Task: estimate the PBEsol result for MgV2O6 (P-31m).
Answer: hole mass (harmonic mean over directions) 1.322 m_e

Q: What does r2SCAN+rVV10 give for TlAuBr6 (P-1)?
A: The hole mass (at 3° from a) is 1.6 m_e, the hole mass (at 16° from [011]) is 5.5 m_e and the hole mass (at 9° from [01−1]) is 11 m_e.